Calculated properties

Q: What does MACE-MPA-0 (machine-learned potential) give for the Rh-Ag compound RhAg in P-3m1, trigonal?
A: The cell volume (Z = 2) is 64.08 Å³.

Q: What does DFT-r2SCAN give for La5InN4 in P63/mmc?
A: The cell volume is 423.8 Å³ and the number of formula units Z is 2.